1. SrCoSi6 in P4/mmm: PBEsol+DMFT electronic heat capacity coefficient γ 6.712 mJ/(mol K²)
2. tetragonal TaVSi in P4/nmm: PBEsol+DMFT electronic heat capacity coefficient γ 3.927 mJ/(mol K²)
3. monoclinic MnFePt$_3$ in C2/c: r²SCAN energy above hull 54 meV/atom, cohesive energy 5.43 eV/atom, states at Fermi level 0.52 per eV per atom, unenhanced Sommerfeld coefficient 6.10 mJ/(mol K²), density 15.83 g/cm³, formation energy with spin-orbit coupling -0.422 eV/atom
4. rhombohedral V$_3$Mo$_3$Sb$_2$ in R32, (10$\bar{1}$0) surface plane, 4.1 Å slab: PBEsol+DMFT electronic heat capacity coefficient γ 24.024 mJ/(mol K²)
5. Y5NiAg4 in P4/mmm: r²SCAN energy above hull 21 meV/atom, cohesive energy 3.99 eV/atom, states at Fermi level 0.63 per eV per atom, unenhanced Sommerfeld coefficient 14.8 mJ/(mol K²), density 6.79 g/cm³
6. PuAgSn in P63/mmc: r²SCAN energy above hull 16 meV/atom, cohesive energy 3.52 eV/atom, states at Fermi level 1.20 per eV per atom, unenhanced Sommerfeld coefficient 8.49 mJ/(mol K²), density 11.03 g/cm³, formation energy with spin-orbit coupling -0.374 eV/atom
7. VNi12In3 in P4/mmm: r²SCAN energy above hull 39 meV/atom, cohesive energy 4.33 eV/atom, states at Fermi level 0.59 per eV per atom, unenhanced Sommerfeld coefficient 22.2 mJ/(mol K²), density 9.39 g/cm³
8. tetragonal Zr$_8$Rh in I4/mmm, with the lattice vectors of Nb$_8$Rh: PBEsol+DMFT electronic heat capacity coefficient γ 26.613 mJ/(mol K²)
9. tetragonal SrCoGe in P4/nmm: r2SCAN+rVV10 energy above hull 136 meV/atom, cohesive energy 4.02 eV/atom, states at Fermi level 0.55 per eV per atom, unenhanced Sommerfeld coefficient 3.90 mJ/(mol K²), density 5.06 g/cm³
10. trigonal Co$_2$Cu$_7$ in P$\bar{3}$1m: PBEsol+DMFT electronic heat capacity coefficient γ 68.463 mJ/(mol K²)
11. Ca2Ir2Ga in C2/c: r²SCAN energy above hull 0.0 meV/atom, cohesive energy 4.89 eV/atom, states at Fermi level 0.52 per eV per atom, unenhanced Sommerfeld coefficient 6.15 mJ/(mol K²), density 8.53 g/cm³, formation energy with spin-orbit coupling -0.617 eV/atom
12. tetragonal RuBi$_4$ in P4/nbm: r2SCAN+rVV10 energy above hull 77 meV/atom, cohesive energy 3.30 eV/atom, states at Fermi level 0.52 per eV per atom, unenhanced Sommerfeld coefficient 6.10 mJ/(mol K²), density 11.73 g/cm³, formation energy with spin-orbit coupling 0.126 eV/atom
13. ScPSe in P4/nmm: r²SCAN energy above hull 83 meV/atom, cohesive energy 4.70 eV/atom, states at Fermi level 0.29 per eV per atom, unenhanced Sommerfeld coefficient 2.07 mJ/(mol K²), density 4.70 g/cm³
14. amorphous (SiO$_2$)$_{0.715}$(ZrO$_2$)$_{0.249}$(B$_2$O$_3$)$_{0.036}$: r2SCAN+rVV10 (remark: a learned potential made the glass; the cells have voids) vibrational entropy at 300 K 1.86 k_B per atom, zero-point energy 97.3 meV/atom
15. monoclinic TiSnS$_3$Se in Pm, at 4 GPa: PBEsol+DMFT electronic heat capacity coefficient γ 2.880 mJ/(mol K²)
16. orthorhombic YMg$_4$Cu$_2$ in Cmmm: r²SCAN energy above hull 48 meV/atom, cohesive energy 2.77 eV/atom, states at Fermi level 0.49 per eV per atom, unenhanced Sommerfeld coefficient 8.05 mJ/(mol K²), density 3.67 g/cm³
17. hexagonal Y$_6$RhGa$_2$ in P$\bar{6}$2m: r²SCAN energy above hull 55 meV/atom, cohesive energy 4.52 eV/atom, states at Fermi level 0.41 per eV per atom, unenhanced Sommerfeld coefficient 8.73 mJ/(mol K²), density 5.57 g/cm³
18. orthorhombic La$_2$Pt$_5$Zn$_5$ in Pmmm: r²SCAN energy above hull 49 meV/atom, cohesive energy 4.45 eV/atom, states at Fermi level 0.42 per eV per atom, unenhanced Sommerfeld coefficient 11.9 mJ/(mol K²), density 12.04 g/cm³, formation energy with spin-orbit coupling -0.794 eV/atom
19. Nb2AuN in Cmcm: r²SCAN energy above hull 59 meV/atom, cohesive energy 6.00 eV/atom, states at Fermi level 0.49 per eV per atom, unenhanced Sommerfeld coefficient 4.64 mJ/(mol K²), density 11.51 g/cm³, formation energy with spin-orbit coupling -0.753 eV/atom
20. hexagonal SnAs in P6$_3$/mmc: PET-OMAD-S (machine-learned potential) lowest optical phonon at the zone centre (negative if imaginary) 72.15 cm⁻¹, mean linear thermal expansion coefficient at 300 K 15.05 10⁻⁶/K, thermal expansion coefficient across the c axis at 300 K 12.60 10⁻⁶/K, thermal expansion coefficient along the c axis at 300 K 19.94 10⁻⁶/K, mean Grüneisen parameter at 300 K 1.731, heat capacity at constant pressure at 300 K 49.82 J/(mol K)
21. AgGa3Al2 in C2/m: r²SCAN energy above hull 108 meV/atom, cohesive energy 3.00 eV/atom, states at Fermi level 0.35 per eV per atom, unenhanced Sommerfeld coefficient 4.98 mJ/(mol K²), density 5.89 g/cm³
22. V4W3Al in Pmmm: r²SCAN energy above hull 51 meV/atom, cohesive energy 5.91 eV/atom, states at Fermi level 0.62 per eV per atom, unenhanced Sommerfeld coefficient 11.76 mJ/(mol K²), density 11.29 g/cm³, cohesive energy with spin-orbit coupling 5.75 eV/atom
23. cubic Zr$_6$NbIn in Pm$\bar{3}$: r²SCAN energy above hull 88 meV/atom, cohesive energy 5.43 eV/atom, states at Fermi level 1.37 per eV per atom, unenhanced Sommerfeld coefficient 25.84 mJ/(mol K²), density 7.06 g/cm³
24. La2NHTe in I-4m2: r²SCAN isochoric heat capacity (50 K) 38.0 J/(mol K), isochoric heat capacity (100 K) 64.5 J/(mol K), isochoric heat capacity (200 K) 86.0 J/(mol K), isochoric heat capacity (298 K) 97.5 J/(mol K), isochoric heat capacity (600 K) 114.0 J/(mol K), isochoric heat capacity (1000 K) 120.5 J/(mol K)
25. NbSn5 in Pmma: r²SCAN energy above hull 146 meV/atom, cohesive energy 3.70 eV/atom, states at Fermi level 0.45 per eV per atom, unenhanced Sommerfeld coefficient 6.36 mJ/(mol K²), density 7.67 g/cm³, formation energy with spin-orbit coupling 0.090 eV/atom
26. orthorhombic GdThAu$_2$ in Pmn2$_1$: r²SCAN energy above hull 4 meV/atom, cohesive energy 4.97 eV/atom, states at Fermi level 0.85 per eV per atom, unenhanced Sommerfeld coefficient 8.04 mJ/(mol K²), density 12.79 g/cm³, formation energy with spin-orbit coupling -0.814 eV/atom
27. NiRhZn2 in Fm-3m: r²SCAN energy above hull 0.0 meV/atom, cohesive energy 3.63 eV/atom, states at Fermi level 0.37 per eV per atom, unenhanced Sommerfeld coefficient 3.48 mJ/(mol K²), density 9.72 g/cm³
28. orthorhombic V$_2$Rh$_5$Ge in Pbam: r²SCAN energy above hull 0.0 meV/atom, cohesive energy 5.54 eV/atom, states at Fermi level 0.87 per eV per atom, unenhanced Sommerfeld coefficient 16.32 mJ/(mol K²), density 10.5 g/cm³
29. rhombohedral CaCo$_3$Si$_7$ in R$\bar{3}$c: r²SCAN energy above hull 95 meV/atom, cohesive energy 4.79 eV/atom, states at Fermi level 0.24 per eV per atom, unenhanced Sommerfeld coefficient 6.2 mJ/(mol K²), density 4.73 g/cm³
30. YFeTeO6 in P-31c: r2SCAN+U isochoric heat capacity (50 K) 20.7 J/(mol K), isochoric heat capacity (100 K) 62.1 J/(mol K), isochoric heat capacity (200 K) 128.7 J/(mol K), isochoric heat capacity (298 K) 166.5 J/(mol K), isochoric heat capacity (600 K) 206.1 J/(mol K), isochoric heat capacity (1000 K) 217.8 J/(mol K)
31. ZnGa14Sn in P4/mmm: r²SCAN energy above hull 164 meV/atom, cohesive energy 2.62 eV/atom, states at Fermi level 0.36 per eV per atom, unenhanced Sommerfeld coefficient 13.6 mJ/(mol K²), density 6.55 g/cm³, formation energy with spin-orbit coupling 0.165 eV/atom
32. melt-quenched amorphous Ti₀.₃₉Al₀.₃₇Hf₀.₂₄Ox: r2SCAN+rVV10 (remark: a learned potential made the glass) vibrational entropy at 300 K 1.98 k_B per atom, zero-point energy 78.7 meV/atom